Compound	Space group	Functional	Remark	Bulk modulus divided by modulus of rigidity	Longitudinal elastic wave velocity (vl) [km/s]	Transverse speed of sound [km/s]	Average sound velocity [km/s]	Debye temperature [K]	Minimum lattice thermal conductivity κ_min [W/(m·K)]
monoclinic C3 Mo1 V2 W1	Cm, #8	r²SCAN	metallic, and in good metals electrons carry most of the heat	1.56	7.29	4.28	4.75	644	1.8
La2Pt4InAl3	P-4m2	r²SCAN	metallic, and in good metals electrons carry most of the heat	7.85	3.71	1.22	1.39	152	0.46
triclinic Cr2 Fe3 O24 P6 Sb1	P1, #1	r2SCAN+U	-	2.77	7.45	3.68	4.13	532	1.5
cubic Au1 N1 V3	Pm-3m, #221	r²SCAN	metallic, and in good metals electrons carry most of the heat	1.59	6.09	3.56	3.95	503	1.3
C10H14N4O4S	Fdd2	r2SCAN+rVV10	-	2.35	4.47	2.33	2.60	367	1.1
Sr2OsO5	Pnma	r²SCAN	-	1.69	5.11	2.94	3.26	408	1.1
monoclinic As4 Fe1 Ni1	P2/m, #10	r²SCAN	metallic, and in good metals electrons carry most of the heat	1.49	5.75	3.42	3.79	450	1.1
triclinic O8 P2 Sr1 V1 Zn1	P-1, #2	r2SCAN+U	-	2.00	5.99	3.28	3.66	475	1.3